Simulation summary

We ran PBEsol+DMFT on Ni5TlAs (space group P4/mmm) (on the lattice of Ni5AlAs) and found that its electronic heat capacity coefficient γ is 3.899 mJ/(mol K²).
We ran PBEsol+DMFT on WMoSi2C4 (space group No. 156) and found that its electronic heat capacity coefficient γ is 9.896 mJ/(mol K²).